DFT results

Zr3Pt [Pm-3n] by HSE06 hybrid DFT => VRH shear modulus G 25.90 GPa, modulus of elasticity (Hill average) 73.20 GPa, C11 228.4 GPa, C12 96.43 GPa, C44 12.19 GPa, Poisson's ratio νH in the Hill approximation 0.413